{"formula": "M'-EuTaO4", "xc": "r²SCAN", "distance to the convex hull [meV/atom]": 0.0, "crystal binding energy relative to isolated atoms [eV/atom]": 6.84, "density ρ [g/cm3]": 8.65, "ΔHf (incl. SOC) [eV/atom]": -3.241}
{"formula": "NaCa2AcO4", "sg": "I4/mmm", "xc": "r²SCAN", "valence-band hole effective mass within the ab plane [m_e]": 0.52, "hole eff. mass (c direction) [m_e]": 47}
{"formula": "ZrTi2Ni9", "sg": "R-3m", "case": "free holes", "xc": "r2SCAN + SOC", "remark": "The undoped crystal's own electrons and holes change the coefficient by 10 μV/K or more up to 10²¹ per cm³ at 300 K, up to 10²¹ at 600 K and up to 10²¹ at 900 K, and the second set's often at heavier doping and lower temperature too. Those values, of which some even have their sign reversed, hang on the overlap, and on giving electrons and holes the same relaxation time. HSE06 gives these bands no gap", "S (900 K, doping 1e+18 cm⁻³) [uV/K]": 8, "S (900 K, doping 1e+19 cm⁻³) [uV/K]": 8, "S (900 K, doping 1e+20 cm⁻³) [uV/K]": 9, "S (900 K, doping 1e+21 cm⁻³) [uV/K]": 20}
{"formula": "AsPSe3", "sg": "C2/m", "xc": "M05", "computed energy band gap [eV]": 2.1}
{"formula": "SrAuAs", "sg": "P63/mmc", "xc": "TM", "computed energy band gap [eV]": 0.0}
{"formula": "Cu4In3AlSe8", "sg": "P1", "case": "conduction electrons", "xc": "r2SCAN + SOC", "remark": "The undoped crystal's own electrons and holes change the coefficient by 10 μV/K or more up to 10¹⁸ per cm³ at 600 K and up to 10¹⁹ at 900 K, and the second set's often at heavier doping and lower temperature too. Those values hang on the gap, and on giving electrons and holes the same relaxation time. r2SCAN usually makes a gap too narrow. HSE06 gives these bands a gap of 1.01 eV", "maximum power factor divided by relaxation time at 300 K [×10¹⁰ W/(m K² s)]": 0.90, "maximum power factor divided by relaxation time at 600 K [×10¹⁰ W/(m K² s)]": 2.6, "maximum power factor divided by relaxation time at 900 K [×10¹⁰ W/(m K² s)]": 4.9}
{"formula": "Sr(10-11)/AlN(10-10)", "xc": "r2SCAN+rVV10 with HSE06 band edges", "remark": "this method failed a lab check: a barrier's change between two metals on one substrate", "n-SBH [eV]": 2.44, "p-SBH [eV]": 3.21}
{"formula": "monoclinic TaS3", "case": "neutral missing Ta atom (V_Ta), 2e (0.34, 0.25, 0.04), Ta-rich environment", "xc": "r2SCAN+rVV10", "ΔEf [eV]": 4.6}
{"formula": "Pd3In2Ge", "sg": "P6/mmm", "xc": "OFR2", "V/N [Å³ per atom]": 19}
{"formula": "WO2", "sg": "C2/c", "xc": "r2SCAN+U", "magnetization M [Bohr magnetons per atom]": 0.7}
{"formula": "HfZrMnRh(101) surface", "sg": "P4mm", "case": "Mn-terminated, with Hf beneath", "xc": "r²SCAN", "E_vac − EF [eV]": 4.0}
{"formula": "WRu5Si4", "sg": "P4/mmm", "xc": "GGA-PBEsol", "lowest zone-center optical phonon frequency (negative if imaginary) [1/cm]": 47.04}
{"formula": "CuSnSbO6", "sg": "P42nm", "xc": "r²SCAN", "Weiss constant θ [K]": -77}
{"formula": "MnV2O6", "sg": "C2/c", "xc": "HSE", "maximum absolute local magnetic moment on Mn (atomic-sphere integration) [μB]": 4.14, "maximum absolute local magnetic moment on V (atomic-sphere integration) [μB]": 0.11}
{"formula": "C16H24CoN2O14S2", "sg": "P-1", "xc": "r2SCAN+rVV10", "cobalt site moment [μB]": 2.60}
{"formula": "Ni2CoCuSn4", "sg": "P-3m1", "case": "constrained to the Ni2AuCuSn4 lattice", "xc": "GGA-PBEsol", "average DOS within approximately ±0.2 eV of the Fermi level [states/eV per atom]": 0.676}